Simulation summary

Q: What does PBEsol give for Ba₃Zn₂As₄ (space group C2/m)?
A: The lowest optical phonon at the zone centre (negative if imaginary) is 61.25 cm⁻¹.

Task: estimate the r2SCAN result for ZrTaSi₂PS (space group P4/nmm).
Answer: mean surface energy of the equilibrium shape 0.62 J/m², share of the equilibrium shape on its main form of face 73 %, flatness of the equilibrium shape 5.59, elongation of the equilibrium shape 1, sphericity of the equilibrium shape 0.59 and formation energy of a 5 nm particle -0.867 eV per atom